compound & symmetry & theory & result \\
\hline
AgSc2AsSe2 & I-4m2 & PET-OMAD-S (machine-learned potential) & volume of the conventional unit cell 322.1 Å³; number of atoms in the cell 12; volume per atom 26.84 Å³ \\
Pd1 S2 Sn1 Te1 & C2/m & r2SCAN+rVV10 & volume of the conventional unit cell 524.9 Å³; number of atoms in the cell 20 \\